First-principles data

LaZrCu2Ga2 in P-6m2, No. 187 / HSE / volume of the conventional unit cell (Z = 1): 117.6 Å³
MgCu2TiS4 in I-4, No. 82 / r²SCAN / volume of the conventional unit cell: 313.1 Å³ / number of formula units Z: 2 / volume per atom: 19.57 Å³
ThAsF in P4/nmm, No. 129 / r²SCAN / volume of the conventional unit cell (6 atoms): 119.5 Å³
NaLi2TaO4 in C2/m, No. 12 / SevenNet-l3i5 (machine-learned potential) / volume of the conventional unit cell (16 atoms): 180.8 Å³
half-Heusler ScPtSb / PET-MAD-S 1.6 (machine-learned potential) / volume of the conventional unit cell: 256.8 Å³ / number of atoms in the cell: 12
SrCo2Al3 in P6/mmm, No. 191 / SevenNet-l3i5 (machine-learned potential) / volume of the conventional unit cell (6 atoms): 103.4 Å³
Mg30CoSnO32 in P4/mmm, No. 123 / r2SCAN+U / volume of the conventional unit cell (Z = 1): 613.8 Å³ / volume per atom: 9.590 Å³
rock-salt AgF in Fm-3m, No. 225 / r2SCAN+rVV10 / volume of the conventional unit cell (Z = 4): 116.6 Å³